DFT results

LaY2MgN (space group P4/mmm) was studied in DFT (r2SCAN), where its E_f equals -0.76 eV/atom. RuIr7 (space group Fm-3m) was studied in DFT (r2SCAN), where its E_f equals -0.02 eV/atom. Ce3P2Te (space group P-3m1) was studied in DFT (r2SCAN), where its E_f equals -1.80 eV/atom. TiCl4 (space group P21/c) was studied in BLYP (remark: it relaxed far from the starting structure), where its E_f equals -1.77 eV/atom. ordered NaIn₀.₅Al₀.₅Te₂ (space group Pc, No. 7) was studied in r2SCAN+rVV10, where its E_f equals -0.75 eV/atom. Within DFT (r2SCAN), TiV2Ga3 (space group Cmmm) is found to have an E_f of -0.39 eV/atom. Within DFT (r2SCAN), Ca₂Pd₃AuGa₄ (space group P-4m2, No. 115) is found to have an E_f of -0.71 eV/atom. AgZnPO₄ (space group I-4, No. 82) was studied in DFT (PBEsol), where its E_f equals -1.66 eV/atom. Within DFT-LDA, Co₂Ag₂CuRu (space group C2/m, No. 12) (remark: doubtful: it includes the strain energy of another functional's geometry) is found to have an E_f of 0.46 eV/atom. Pd2InSi (space group P21/c) was studied in DFT (r2SCAN), where its E_f equals -0.58 eV/atom. Within r2SCAN+U, CaMnAlF₇ (space group P2/m, No. 10) is found to have an E_f of -3.68 eV/atom. Within hybrid DFT (HSE06), w-InN is found to have an E_f of 0.07 eV/atom. In experiments on InN (P63mc), the formation enthalpy is -21 kJ/mol (wurtzite, 298 K). Within DFT (r2SCAN), Cd₄O₃Se (space group I-42m, No. 121) is found to have an E_f of -1.02 eV/atom. ordered RaHf₀.₇₅Ti₀.₂₅O₃ (space group P4/mmm, No. 123) was studied in DFT (r2SCAN), where its E_f equals -3.49 eV/atom. Within DFT (r2SCAN), Na3LiMg2Zn2F12 (space group I41/acd) is found to have an E_f of -3.10 eV/atom. Within r2SCAN+D3(BJ), InBiSb₂S₃Te₃ (space group Pm, No. 6) is found to have an E_f of -0.31 eV/atom. Li6AsS5I (space group Cc) was studied in DFT (r2SCAN), where its E_f equals -1.15 eV/atom. PdGe (space group P6₃/mmc, No. 194) was studied in DFT (r2SCAN), where its E_f equals -0.32 eV/atom. Cs2ZnGe3Se8 (space group P212121) was studied in DFT (PBE), where its E_f equals -0.66 eV/atom. Ta2NbRu3 (space group P4/mmm) was studied in DFT (r2SCAN), where its E_f equals -0.34 eV/atom. AgNbF₆ (space group R-3, No. 148) was studied in DFT (r2SCAN), where its E_f equals -2.85 eV/atom. SrTa₂O₆ (space group C2/m, No. 12) was studied in DFT (PBEsol), where its E_f equals -3.04 eV/atom. Sc2Co3Ge5 (space group Cmc21) was studied in DFT (r2SCAN), where its E_f equals -0.42 eV/atom. Within BLYP, La₂Ni₃ZnSb₄ (space group P-4m2, No. 115) (remark: doubtful: it includes the strain energy of another functional's geometry) is found to have an E_f of -0.47 eV/atom.